Calculated properties

Calculations on RuTiVW in #216 with OFR2 yield a volume of the unit cell (Z = 4) of 229.2 Å³.

Calculations on ruthenium diselenide in #205 with PET-OMat-S (machine-learned potential) yield a volume of the unit cell of 215.7 Å³ and a number of atoms in the cell of 12.

With DFT (PBEsol), we obtain for Bi2SeO6 in Ccce a volume of the unit cell of 496.7 Å³ and a number of atoms in the cell of 36.

Calculations on MgPt7 in Fm-3m with r2SCAN meta-GGA yield a volume of the unit cell (32 atoms) of 487.4 Å³ and a volume per atom of 15.23 Å³.

With DFT (PBEsol), we obtain for Ca<sub>3</sub>FeO<sub>8</sub>Ru in #160 (remark: doubtful) a volume of the unit cell (hexagonal axes, 39 atoms) of 495.8 Å³.

Calculations on CuAu-ordered copper aluminum diselenide with DFT-LDA yield a volume of the unit cell (Z = 1) of 79.90 Å³ and a volume per atom of 19.97 Å³.

With DFT (PBEsol), we obtain for ZnWO4 in F-43m a volume of the unit cell (24 atoms) of 621.4 Å³.

Calculations on CoAg6Sn in R-3m with r2SCAN meta-GGA yield a volume of the unit cell (hexagonal axes, Z = 3) of 417.6 Å³.

Calculations on IrMnRuTi in #131 with HSE06 hybrid DFT yield a volume of the unit cell of 113.5 Å³ and a number of atoms in the cell of 8.

Calculations on EuNO<sub>4</sub> in #39 with r2SCAN+rVV10 yield a volume of the unit cell (24 atoms) of 297.8 Å³.

With r2SCAN meta-GGA, we obtain for Ag<sub>3</sub>B<sub>3</sub>Hf<sub>2</sub> in #44 a volume of the unit cell of 218.6 Å³ and a number of atoms in the cell of 16.

Calculations on HfMoO<sub>5</sub> in #107 with DFT (PBEsol) yield a volume of the unit cell of 266.7 Å³ and a number of formula units Z of 2.

With r2SCAN+U, we obtain for CsCrCl3 in Cmcm a volume of the unit cell of 573.8 Å³ and a number of formula units Z of 4.

Calculations on BInTi<sub>3</sub> in #221 with r2SCAN+SOC yield a volume of the unit cell of 80.53 Å³, a number of atoms in the cell of 5 and a volume per atom of 16.11 Å³.

With PBE+D3(BJ), we obtain for Se<sub>4</sub>TiW in #51 a volume of the unit cell of 243.6 Å³ and a number of atoms in the cell of 12.

With r2SCAN+SOC, we obtain for SrZn2 in I41/amd a volume of the unit cell of 303.8 Å³, a number of formula units Z of 4 and a volume per atom of 25.31 Å³.

With HSE06 hybrid DFT, we obtain for Ag<sub>4</sub>Al<sub>7</sub>GaNa<sub>4</sub>O<sub>16</sub> in #1 a volume of the unit cell of 407.0 Å³ and a number of formula units Z of 1.

With r2SCAN meta-GGA, we obtain for Al<sub>4</sub>C<sub>3</sub>LuN in #156 a volume of the unit cell of 105.4 Å³ and a number of formula units Z of 1.

With MACE-MPA-0 (machine-learned potential), we obtain for zinc-blende ZnSe a volume of the unit cell of 189.9 Å³, a number of atoms in the cell of 8 and a volume per atom of 23.74 Å³.

Calculations on BaFLaTe<sub>2</sub> in #129 with HSE06 hybrid DFT yield a volume of the unit cell of 333.9 Å³, a number of atoms in the cell of 10 and a volume per atom of 33.39 Å³.

With r2SCAN meta-GGA, we obtain for Ti4VC4 in I4/m a volume of the unit cell of 197.5 Å³, a number of atoms in the cell of 18 and a volume per atom of 10.97 Å³.

Calculations on Bi<sub>2</sub>SSc<sub>3</sub> in #12 with DFT-LDA yield a volume of the unit cell of 267.3 Å³, a number of formula units Z of 2 and a volume per atom of 22.27 Å³.

With r2SCAN+SOC, we obtain for AlGaN<sub>2</sub>Ti<sub>4</sub> in #187 a volume of the unit cell of 103.8 Å³ and a number of formula units Z of 1.

Calculations on Fr2BaAm2O7 in I4/mmm with r2SCAN meta-GGA yield a volume of the unit cell of 459.8 Å³, a number of formula units Z of 2 and a volume per atom of 19.16 Å³.